Simulation summary

| Crystal | Symmetry | System | Functional | Result |
|---|---|---|---|---|
| LaPdAs | P63/mmc | electrons | HSE06 + SOC | highest power factor over relaxation time (300 K) 5.5 ×10¹⁰ W/(m K² s); highest power factor over relaxation time (600 K) 22 ×10¹⁰ W/(m K² s); highest power factor over relaxation time (900 K) 30 ×10¹⁰ W/(m K² s) |
| Ba2 S4 Ti1 | Pnma, orthorhombic | mobile holes (h⁺) | HSE06 + SOC | highest power factor over relaxation time (300 K) 13 ×10¹⁰ W/(m K² s); highest power factor over relaxation time (600 K) 27 ×10¹⁰ W/(m K² s); highest power factor over relaxation time (900 K) 32 ×10¹⁰ W/(m K² s) |
| AgGa5Te8 | C2 | holes | HSE06 + SOC | highest power factor over relaxation time (with a coefficient of at least 100 microvolt per K, 300 K) 5.6 ×10¹⁰ W/(m K² s) |
| GaGeSe | R-3m | holes | HSE06 + SOC | highest power factor over relaxation time (with a coefficient of at least 100 microvolt per K, 600 K) 16 ×10¹⁰ W/(m K² s) |